DFT results

Calculations on InSbSe$_{4}$ (P2/m) with r2SCAN + SOC (remark: The undoped crystal's own electrons and holes change the coefficient by 10 μV/K or more up to 10²⁰ per cm³ at 300 K, up to 10²¹ at 600 K and up to 10²¹ at 900 K, and the second set's often at heavier doping and lower temperature too. Those values, of which some even have their sign reversed, hang on the overlap, and on giving electrons and holes the same relaxation time. r2SCAN can close a real gap. HSE06 gives these bands a gap of 0.11 eV) yield a undoped Seebeck coefficient (300 K) of 8 μV/K, a undoped Seebeck coefficient (600 K) of 6 μV/K and a undoped Seebeck coefficient (900 K) of -7 μV/K.

With r²SCAN, we obtain for strontium lutetium oxide (Pnma) a mean on site force constant (Sr) of 126 N/m, a mean on site force constant (Lu) of 249 N/m and a mean on site force constant (O) of 155 N/m.

With r²SCAN, we obtain for Ra$_{2}$YRuO$_{6}$ (Fm$\bar{3}$m) a nearest neighbours (Ru–O) of 1.97 Å, a nearest neighbours (Y–O) of 2.25 Å and a nearest neighbours (Ra–O) of 2.99 Å.

Calculations on K$_{3}$Gd$_{3}$P$_{4}$S$_{16}$ (C2/c) with r2SCAN+rVV10 yield an electrons per atom (filled shells, S 3p) of 4.6 and a band centre from the valence band top (filled shells, S 3p) of -2.16 eV.

With r2SCAN shifted to the HSE06 gap, we obtain for K2PbBe2F8 (R-3m) a refractive index at 589 nm (across c) of 1.54 and a refractive index at 589 nm (along c) of 1.55.

With r²SCAN, we obtain for Hg$_{2}$ZnS$_{3}$ (P3m1) (remark: signs depend on the cell's orientation) a piezoelectric stress coefficient (e15) of -0.29 C/m², a piezoelectric stress coefficient (e22) of -0.39 C/m², a piezoelectric stress coefficient (e31) of -0.27 C/m² and a piezoelectric stress coefficient (e33) of 0.50 C/m².

Calculations on YAgSnS$_{4}$ (Imma) with r²SCAN yield a hole mass (along a) of 0.35 m_e, a hole mass (along c) of 1.2 m_e and a hole mass (along b) of 3.9 m_e.

With r2SCAN+rVV10, we obtain for AuSnS$_{2}$ (R$\bar{3}$m) a unscreened plasma energy of free electrons of 3.40 eV, a least unscreened plasma energy over polarisations of 2.81 eV, a lowest plasmon of 1.31 eV, an interband onset of 1.86 eV, a width of clear window above plasmon of 0.54 eV and a sunlight absorbed by an opaque piece of 68 %.

Calculations on SrPb$_{2}$CdCl$_{8}$ (P2/m) with r2SCAN+rVV10 yield a mean electron mass of 1.30 m_e.

Calculations on MgTa$_{2}$Ir$_{2}$ (P4/mbm) with r²SCAN yield an electrons outside the atoms per formula unit of 0.08.

With r²SCAN, we obtain for Rh$_{5}$SnSi (P4/mmm) (remark: metallic, and in good metals electrons carry most of the heat) a bulk over shear modulus of 2.71, a longitudinal sound speed of 5.60 km/s, a transverse sound speed of 2.79 km/s, a mean sound speed of 3.13 km/s, a Debye temperature of 378 K and a minimum lattice thermal conductivity of 1.0 W/(m K).

With r²SCAN, we obtain for VMnFe2 (F-43m) an interband ε2 (0.5 eV) of 50, an interband ε2 (0.75 eV) of 45, an interband ε2 (1 eV) of 34, an interband ε2 (1.25 eV) of 29, an interband ε2 (1.5 eV) of 29 and an interband ε2 (2 eV) of 29.